Simulation summary

Q: What does r2SCAN+rVV10 give for KHg₂(SO₃)Cl₃ (space group Cmc2₁, #36)?
A: The avg. Bader charge (K) is 0.90 e, the avg. Bader charge (Hg) is 0.82 e, the avg. Bader charge (S) is 3.13 e, the avg. Bader charge (Cl) is -0.50 e and the avg. Bader charge (O) is -1.39 e.

Q: What does r2SCAN meta-GGA give for Ti₅Nb₅Si₆ (space group Amm2, #38)?
A: The reflectance at 450 nm is 50 %, the reflectance at 550 nm is 55 %, the reflectance at 633 nm is 56 % and the reflectance at 650 nm is 56 %.

Task: estimate the r2SCAN meta-GGA result for EuAuIn₄ (space group Cmcm, #63).
Answer: elastic tensor component C11 93.5 GPa, elastic tensor component C12 32.0 GPa, elastic tensor component C13 50.7 GPa, elastic tensor component C22 105 GPa, elastic tensor component C23 32.4 GPa and elastic tensor component C33 77.6 GPa

Q: What does WC give for the Ti₅Zn₂Al(1 0 0) surface (space group I4/mmm, #139) (d_slab = 9.9 Å)?
A: The near-Fermi-level density of states (DOS, window half-width ≈ 0.2 eV) is 1.238 states/eV per atom.

Q: What does r2SCAN meta-GGA give for Ir₃Zn deposited on ZrO₂ (remark: a learned potential made the glass; this method failed a lab check: effective work function on HfO₂)?
A: The effective work function is 4.481 eV.

Task: estimate the r2SCAN+rVV10 result for HoUSe₄ (space group C2/m, #12) (remark: 4f levels left out).
Answer: calculated electronic band gap 0.95 eV

Q: What does DFT (PBEsol) give for RbLiCdO₂ (space group C2/m, #12) (biaxial ε_∥ = +2%, (001) plane)?
A: The volume per atom is 16.4 A^3/atom.

Task: estimate the r2SCAN+U result for Sr₂FePtO₆ (space group P2₁/c, #14).
Answer: mean Bader basin volume V_Bader of Sr 15.5 Å^3, mean Bader basin volume V_Bader of Fe 7.2 Å^3, mean Bader basin volume V_Bader of Pt 11.4 Å^3 and mean Bader basin volume V_Bader of O 12.1 Å^3

Task: estimate the HSE06, on the structure from r2SCAN+rVV10 result for NaSbTe₂ (space group R-3m, #166).
Answer: optical dielectric constant ε_∞ calculated with HSE06 14.05

Task: estimate the r2SCAN shifted to the HSE06 gap result for Na2CaPd2O6 (space group C2/m).
Answer: RI (λ = 589 nm, ⊥ ab plane) 2.25, refractive index along the b axis at 589 nm 2.62 and refractive index n along [100] at λ = 589 nm 2.62

Task: estimate the rev-vdW-DF2 result for AlB₅N₃P₃ (space group Amm2, #38).
Answer: volume per atom 12.2 A^3/atom

Task: estimate the r2SCAN+D4 result for the (010) surface of In3Ga2P3Sb2 (space group Cm) (8.4 Å film).
Answer: surface electron affinity 3.87 eV